Calculated properties

PBEsol run on Mg2TaPd3 (P4/mmm) finished: unit cell volume (6 atoms) = 93.32 Å³, volume per atom = 15.55 Å³
GFN1-xTB (tight binding) run on SnSi2N4 (Pm) finished: unit cell volume (14 atoms) = 164.1 Å³
r²SCAN run on AlRu3Ti4 (Pmmm, #47) finished: conventional cell volume = 118.1 Å³, number of atoms in the cell = 8
HSE06 run on C2N3Nb4Ta (P-6m2, #187) finished: cell volume V (10 atoms) = 109.2 Å³
r²SCAN run on AuScY2 (Imm2, #44) finished: cell volume (Z = 2) = 208.0 Å³
r²SCAN run on AlAs2GaInSb (P1, #1) finished: unit cell volume = 319.2 Å³, number of formula units Z = 2
PBE run on C2NbSi (R3m, #160) finished: cell volume V (hexagonal axes) = 148.8 Å³, number of formula units Z = 3, volume per atom = 12.40 Å³
r2SCAN+rVV10 run on K2O3Sn2 (Pmna, #53) finished: unit cell volume = 287.4 Å³, number of atoms in the cell = 14, volume per atom = 20.53 Å³
r²SCAN run on AuIn3Pd2 (P4/mmm, #123) finished: unit cell volume = 109.7 Å³, number of atoms in the cell = 6
r2SCAN+D3(BJ)-ATM run on CaO6SiTe (P-6c2, #188) finished: unit cell volume = 212.7 Å³, number of formula units Z = 2
MACE-MPA-0 (machine-learned potential) run on Au4O3S3 (C2, #5) finished: conventional cell volume = 360.3 Å³, number of formula units Z = 2, volume per atom = 18.01 Å³
PBEsol run on MgRb2Se4Zn2 (C2/m, #12) finished: unit cell volume = 462.8 Å³, number of atoms in the cell = 18, volume per atom = 25.71 Å³
r²SCAN run on C3In3Mo2Ti4 (C2/c, #15) finished: cell volume V (Z = 4) = 705.6 Å³
PET-MAD-S 1.6 (machine-learned potential) run on BMg2O6V (R3, #146) finished: volume of the conventional unit cell (hexagonal axes, 30 atoms) = 285.0 Å³
r²SCAN run on W4AuSnC2 (P-6m2) finished: volume of the unit cell (Z = 1) = 115.0 Å³
r²SCAN run on LiN9Sc5Zr3 (Fmm2, #42) finished: volume of the unit cell = 828.0 Å³, number of atoms in the cell = 72, volume per atom = 11.50 Å³
PBEsol run on O8Sr3V2 (C2, #5) finished: unit cell volume = 358.7 Å³, number of formula units Z = 2
PET-OMAD-S (machine-learned potential) run on BaSrAu10 (P6/mmm) finished: unit cell volume (12 atoms) = 252.1 Å³, volume per atom = 21.01 Å³
PET-MAD-S 1.6 (machine-learned potential) run on BaPd2Sn (C2/m, #12) finished: volume of the unit cell (Z = 2) = 206.4 Å³
r2SCAN+D3(BJ) run on Br3ClO2Os2 (C2, #5) finished: unit cell volume = 326.5 Å³, number of formula units Z = 2, volume per atom = 20.41 Å³
r2SCAN+U run on LiCuMn2O4 (C2/m) finished: unit cell volume (Z = 2) = 165.9 Å³
r2SCAN+D3(BJ)-ATM run on Be2CdTe4Zn (Pm, #6) finished: volume of the unit cell = 211.8 Å³, number of formula units Z = 1, volume per atom = 26.48 Å³
PBE+D3(BJ) run on Hf4SSe4Te3 (P3m1, #156) finished: volume of the unit cell (12 atoms) = 310.5 Å³
r2SCAN+rVV10 run on BiLaSe3 (Cmcm, #63) finished: cell volume (Z = 4) = 567.4 Å³